First-principles data

compound  symmetry  case  method  electronic heat capacity coefficient γ [mJ/(mol K²)]
intermetallic Hf₃Fe₂Ni  I4/mmm  I4/mmm ordered phase, 56% dissimilar pairs  PBEsol+DMFT  11.934